Calculated properties

PET-OMAD-S (machine-learned potential) gives WP2 [Cmc21] (-1% biaxial strain in the (001) plane) an E<sub>strain</sub> of 3.457 meV/atom and a direction-averaged in-plane stress σ<sub>ip</sub> (positive for tension) of -3.806 GPa. DFT (PBEsol) predicts that ordered Rb<sub>0.5</sub>K<sub>0.5</sub>HI<sub>2</sub> [No. 97] (+3% uniaxial strain along [100], other dimensions held) has an E<sub>strain</sub> of 1.540 meV/atom and a tension-positive uniaxial stress of 0.548 GPa.